First-principles data

* BaGaF5 (C2/c): r2SCAN meta-GGA magnitude of the Ga quadrupole coupling constant 39.3 MHz, frequency of the uppermost Ga NQR line 21.4 MHz
* Ca3Pd2In3Ge (P-62m): r2SCAN meta-GGA magnitude of the Pd quadrupole coupling constant 191 MHz, frequency of the uppermost Pd NQR line 57.2 MHz, Vzz(In) -11.0 ×10²¹ V/m², EFG asymmetry (In) 0.63, magnitude of the In quadrupole coupling constant 206 MHz, frequency of the uppermost In NQR line 33.2 MHz